Calculated properties

At the HSE06 level, cubic K2TeCl6 shows a calculated least direct gap of 3.42 eV.